DFT results

With r2SCAN, we obtain for LaScO3 in R-3c a cell volume (hexagonal axes, 30 atoms) of 398.8 Å³ and a volume per atom of 13.29 Å³. Calculations on Ti2Ag in I4/mmm with r2SCAN yield a unit cell volume of 102.5 Å³ and a number of atoms in the cell of 6. With r2SCAN+U, we obtain for manganese titanate-II a volume of the unit cell (hexagonal axes) of 323.1 Å³ and a number of formula units Z of 6. With r2SCAN+U+rVV10, we obtain for Br5 F1 Fe3 in P31m a volume of the unit cell of 219.4 Å³ and a number of formula units Z of 1. Calculations on Cd4 Ge1 O8 Si1 in I$\bar{4}$ with MACE-MPA-0 (machine-learned potential) yield a volume of the conventional unit cell of 412.1 Å³ and a number of atoms in the cell of 28. Calculations on B1 Ba1 La1 S4 in P2$_{1}$/m with r2SCAN yield a unit cell volume (14 atoms) of 324.9 Å³ and a volume per atom of 23.21 Å³. Calculations on Ga4 H4 K3 Rb1 in Pm with PBEsol yield a unit cell volume of 261.8 Å³, a number of atoms in the cell of 12 and a volume per atom of 21.82 Å³. Calculations on wurtzite gallium antimonide with PBEsol yield a cell volume V of 114.2 Å³ and a number of formula units Z of 2. Calculations on Hf1 S4 Ti1 in P$\bar{1}$ with r2SCAN+D3(BJ) yield a unit cell volume of 124.5 Å³, a number of formula units Z of 1 and a volume per atom of 20.75 Å³. With GFN1-xTB (tight binding), we obtain for As1 In3 P2 in I$\bar{4}$m2 a cell volume V of 324.5 Å³, a number of formula units Z of 2 and a volume per atom of 27.04 Å³. With PBE, we obtain for fcc molybdenum a unit cell volume (4 atoms) of 64.11 Å³ and a volume per atom of 16.03 Å³. Calculations on Al3 As5 Ga3 P1 in Cm with PBEsol yield a conventional cell volume of 536.7 Å³, a number of formula units Z of 2 and a volume per atom of 22.36 Å³. Calculations on Co3 Cu1 Ni2 in P4mm with PET-OMat-S (machine-learned potential) yield a unit-cell volume of 65.93 Å³, a number of atoms in the cell of 6 and a volume per atom of 10.99 Å³. Calculations on Nb2Pt3 in I4/mmm with PBEsol yield a unit-cell volume of 162.4 Å³, a number of atoms in the cell of 10 and a volume per atom of 16.24 Å³. Calculations on S1 Te1 Ti1 in P$\bar{6}$m2 with rVV10 yield a conventional cell volume (6 atoms) of 140.7 Å³. Calculations on KSr(OH)Se·4H$_{2}$O in P4mm with r2SCAN+rVV10 yield a conventional cell volume (17 atoms) of 175.9 Å³. With PBE0, we obtain for half-Heusler zirconium nickel tin a volume of the unit cell (12 atoms) of 226.3 Å³. With PBEsol, we obtain for Ba1 Cu1 Lu1 Se3 in Cmcm a conventional cell volume (Z = 4) of 578.7 Å³. With MS1, we obtain for Al6 As3 P2 Sb1 in P3m1 a conventional cell volume of 280.1 Å³ and a number of formula units Z of 1. Calculations on Mg2 O6 P1 Y1 in R3 with PBEsol yield a unit cell volume (hexagonal axes, Z = 3) of 308.4 Å³. With PET-OMat-S (machine-learned potential), we obtain for C4 Hf5 Si2 Ta1 in P$\bar{3}$m1 a unit-cell volume of 171.9 Å³ and a number of formula units Z of 1. Calculations on Au3 Bi4 Nd3 in I$\bar{4}$3d with r2SCAN+rVV10 yield a unit cell volume of 1065 Å³ and a number of atoms in the cell of 40. Calculations on BaSrAl4O8 in P-31m with rigid-ion Morse (force field) yield a unit cell volume (14 atoms) of 182.6 Å³. With PBEsol, we obtain for Sc2Zr2Fe2Si3Ge in Cm a volume of the unit cell (20 atoms) of 317.1 Å³. Calculations on Al1 Au2 Fe4 Hf4 In3 Rh2 in Fmm2 with PBEsol (remark: doubtful) yield a unit cell volume of 1025 Å³, a number of formula units Z of 4 and a volume per atom of 16.01 Å³. Calculations on S2 Sb1 Sc1 Te1 in Cm with r2SCAN+D3(BJ)-ATM yield a unit cell volume of 521.7 Å³ and a number of atoms in the cell of 20. With GFN1-xTB (tight binding), we obtain for In4 N1 P3 in Amm2 a unit cell volume of 389.6 Å³ and a number of atoms in the cell of 16. Calculations on Ge1 O4 Pb3 in I4mm with r2SCAN yield a unit cell volume of 306.9 Å³ and a number of atoms in the cell of 16. Calculations on Ca2Al2O5 in Ima2 with r2SCAN yield a cell volume V (Z = 4) of 406.1 Å³. With PBE, we obtain for La2 O6 Sn1 Ti1 in R$\bar{3}$ a unit cell volume (hexagonal axes) of 445.9 Å³ and a number of formula units Z of 3. With PBE, we obtain for Bi1 Li1 Ni1 Rh1 in F$\bar{4}$3m a unit-cell volume (Z = 4) of 248.7 Å³. Calculations on thorium oxysulfide (ThOS) in P2$_{1}$3 with r2SCAN+rVV10 yield a unit-cell volume (Z = 4) of 241.7 Å³.